Calculated properties

Ag<sub>2</sub>O<sub>3</sub> (silver(III) oxide) in Fdd2 was studied in evGW0@r²SCAN, where its calculated band gap equals 1.3 eV.
Ag<sub>4</sub>BiSn in F-43m was studied in r2SCAN, where its calculated band gap equals 0.0 eV.
Within PBEsol, the (001) surface of GdTiO3 in Pnma (5.3 Å film) is found to have a calculated band gap of 0.0 eV.
Ba<sub>3</sub>Se<sub>2</sub>Te in P-3m1 was studied in PBEsol, where its calculated band gap equals 1.5 eV.
Within HSE06, Al<sub>2</sub>MgTe<sub>4</sub> in I-4 is found to have a calculated band gap of 2.9 eV.
FePt<sub>8</sub> in I4/mmm was studied in PBEsol+DMFT, where its calculated band gap equals 0.0 eV.
CSi<sub>5</sub> in C2/m was studied in HSE06 (remark: doubtful), where its calculated band gap equals 0.2 eV.
As<sub>4</sub>CaIn<sub>2</sub>Sr<sub>2</sub> in C2/m was studied in HSE06, where its calculated band gap equals 0.8 eV.
Be<sub>2</sub>K<sub>2</sub>O<sub>9</sub>Si<sub>3</sub> in P2<sub>1</sub>/c was studied in r2SCAN, where its calculated band gap equals 5.5 eV.
Au3Ge in Pm-3m was studied in rev-vdW-DF2, where its calculated band gap equals 0.0 eV.